First-principles data

Formula, Symmetry, Method, Remark, Magnetic moment per formula unit [μB]
Rb3Ni2O4, Cmcm, r2SCAN, -, 1.00
LaRhSi, I4_1md, r2SCAN, -, 0.00
CoNi4Cu11, R3m, r2SCAN, the magnetic order is undecided, 3.42
KRuO3, P2_1/c, WC, "doubtful: the k-mesh, or the interpolation on it, may be too coarse", 0.2
hexagonal TaSi2, -, r2SCANh, -, 0.00
PtSnSe, Pmn2_1, r2SCAN+rVV10, -, 0.00
RaN6, P-1, r2SCAN, -, 0.00
FeCoNi, Imm2, RPBE, -, 4.97
Sc3MgN, Pm-3m, r2SCAN, -, 0.00
CaNiScO4, P2_1/c, HSE06, -, 0.00
ReAg2Cl6, R-3, HSEsol, not the ground state, 3.00
NiPd6InTe, P4/mmm, r2SCAN, the magnetic order is undecided, 1.12